Simulation summary

* Rh3Th7 in P6_3mc: AM05 unit cell volume 524.0 Å³, number of atoms in the cell 20, volume per atom 26.20 Å³
* In4PAs3 in Pmm2: PBEsol cell volume V (8 atoms) 220.3 Å³